Calculated properties

When valence-band holes in rhombohedral Te2Se (No. 160) is calculated with HSE06 + spin-orbit coupling, the Seebeck coefficient (1e+18 cm⁻³ doping, 600 K) is 273 μV/K, the Seebeck coefficient (1e+19 cm⁻³ doping, 600 K) is 505 μV/K, the Seebeck coefficient (1e+20 cm⁻³ doping, 600 K) is 324 μV/K and the Seebeck coefficient (1e+21 cm⁻³ doping, 600 K) is 149 μV/K. We ran r²SCAN on rhombohedral AlRuBi2O6 (No. 148) (biaxial ε∥ = +1.5%, (0001) plane) and found that its magnetic moment per atom is 0.1 μ_B/atom. When monoclinic CuPtZr2 (No. 11) is calculated with r²SCAN, the elastic modulus c11 is 215 GPa, the elastic modulus c12 is 124 GPa, the elastic modulus c13 is 114 GPa, the elastic modulus c22 is 228 GPa, the elastic modulus c23 is 125 GPa and the elastic modulus c33 is 181 GPa. We ran r²SCAN on orthorhombic RhRu2NpB2 (No. 65) and found that its bare conduction-electron plasma energy Ep is 3.65 eV, its minimum unscreened plasma energy over polarizations is 3.07 eV, its lowest bulk plasmon energy is 15.62 eV, its absorptance averaged over the solar spectrum in the opaque limit is 44 %, its visible transmittance T_vis at a film thickness of 10 nm is 23 % and its width of the hyperbolic region is 0.00 eV. We ran r2SCAN+U on monoclinic Li3NiAsO7C (No. 11) and found that its computed band gap is 4.3 eV. When monoclinic BiCsGeS4 (No. 14) is calculated with HSE06, corrected for spin-orbit coupling, the formation energy per atom is -0.7 eV atom⁻¹. When monoclinic La6As3P (No. 8) (+1% axial strain in the [100] direction) is calculated with SevenNet-0 (machine-learned potential), the min. optical phonon freq. at Γ (imag. as negative) is 51.84 cm⁻¹. We ran r²SCAN on YWN3 (Ama2) (at 600 K) and found that its κph ∥ a is 5.1 W/mK, its b-axis lattice thermal conductivity is 2.5 W/mK and its κph ∥ c is 1.9 W/mK. When orthorhombic TiGe7O16 (No. 65) is calculated with r²SCAN, the ρ is 5.94 g/cm3, the decomposition energy (negative if stable) is 15 meV atom⁻¹ and the cohesive energy is 5.21 eV atom⁻¹. When rhombohedral Pb2AsI (No. 166) is calculated with r2SCAN+rVV10 (remark: without scattering by electrons; metallic, and in good metals electrons carry most of the heat; the lattice part leaves out scattering by electrons, so may be too high), the r2SCAN-BTE κl ∥ a at 300 K is 1.45 W/mK, the r2SCAN lattice thermal conductivity κL in the b direction at 300 K from the phonon Boltzmann equation is 1.45 W/mK, the c-axis phonon thermal conductivity κph at T = 300 K (Boltzmann transport equation, r²SCAN meta-GGA) is 1.06 W/mK, the isotopically pure average lattice thermal conductivity at 300 K (r2SCAN, BTE) is 1.32 W/mK and the highest principal lattice thermal conductivity (LTC) at 300 K from an r2SCAN phonon BTE calculation is 1.45 W/mK. We ran HSE on Co2O3 (Pbcn) and found that its computed Eg^dir is 3.58 eV. When the O 1s core level of BaMn2(P2O7)2 (P-1) is calculated with r2SCAN+U, the binding energy below the valence band edge is 529.87 eV. We ran PBEsol+DMFT at 600 K with a fixed double counting, paramagnetic on cubic AuNi6La12 (No. 204) and found that its paramagnetic DMFT band gap is 0.0 eV, its m*/m_DFT from DMFT is 1.04, its Sommerfeld parameter γ per f.u. in dynamical mean-field theory (DMFT) is 56.5 mJ/(mol K²), its largest instantaneous local magnetic moment along one axis from DMFT is 1.01 μB and its largest dynamically screened local magnetic moment along a single axis in the paramagnetic phase (DMFT) is 0.04 μB. We ran r²SCAN on tetragonal Al9HfSc2 (No. 123) and found that its resistivity at 300 K with current parallel to a is 9.3 μΩ·cm and its resistivity ρc at T = 300 K is 9.5 μΩ·cm. We ran r²SCAN on NaCaYH6 (P-6) and found that its electric field gradient Vzz at Na is 0.97 ×10²¹ V/m², its EFG asymmetry (Na) is 0.00, its absolute value of eQV_zz/h at the sodium nucleus is 2.44 MHz, its position of the highest-frequency peak in the sodium NQR spectrum is 1.22 MHz, its electric field gradient Vzz at Ca is 0.077 ×10²¹ V/m² and its EFG asymmetry (Ca) is 0.00. When trigonal AlYTeO6 (No. 163) (for T = 600 K) is calculated with r²SCAN, the lattice thermal conductivity (kL) is 5.6 W/mK, the lattice thermal conductivity κl in the absence of isotopic disorder is 5.6 W/mK, the lattice thermal conductivity κL for 100 nm grains is 4.3 W/mK, the lattice component of thermal diffusivity is 1.8 mm²/s, the CV is 3.16 MJ/(m³ K) and the Cv-weighted anharmonic phonon linewidth as % of frequency is 2.0. When orthorhombic FeLa2Ge3 (No. 69) is calculated with r²SCAN, the magnetic moment per atom is 0.0 μ_B/atom. When Ba5AuBi2O (P4/mmm) is calculated with r2SCAN+rVV10 (remark: metallic, and in good metals electrons carry most of the heat), the B/G is 2.01, the vl is 2.98 km/s, the speed of sound (transverse waves) is 1.63 km/s, the mean sound speed is 1.82 km/s, the Debye temperature is 162 K and the minimum lattice contribution to the thermal conductivity is 0.31 W/mK. We ran r2SCAN+U on trigonal CoBiSeO6 (No. 163) and found that its frequency ω of the strongest infrared-active mode is 502 cm⁻¹, its IR intensity of the most intense mode is 3189 km/mol, its total IR intensity is 7666 km/mol and its highest LO frequency of the IR-active modes is 716 cm⁻¹. We ran N12 on monoclinic In6Cu4IrCo (No. 12) and found that its density of states within about 0.4 eV of the Fermi energy is 0.370 states/eV per atom. We ran r²SCAN on monoclinic Y4AsPS2 (No. 10) and found that its λ_dip (reflectance) is 650 nm and its R at the reflectance dip is 3 %. When monoclinic AgLaSrS3 (No. 11) is calculated with r2SCAN+rVV10, the average Bader volume per Ag atom is 18.8 Å³, the average Bader volume per Sr atom is 18.8 Å³, the average Bader volume per La atom is 20.9 Å³ and the average Bader volume per S atom is 28.1 Å³. When orthorhombic RhNiMg2Sb2 (No. 72) is calculated with r²SCAN, the 5p-projected electron count per Sb site in the occupied bands is 4.1 and the band center ε_5p − EF of occupied Sb states is -3.64 eV. When A15 V3Ge is calculated with SCAN, the formation energy per atom is -0.4 eV atom⁻¹. Experimentally, it has a formation enthalpy of -141.2 kJ/mol (cubic, 298 K).